Computed values

* kappa-Hf9Mo4P: DFT (r2SCAN) formation energy per atom -0.32 eV/atom
* SrCu3Si (P4/nmm): r2SCAN+SOC (remark: doubtful: it includes the strain energy of another functional's geometry) formation energy per atom -0.20 eV/atom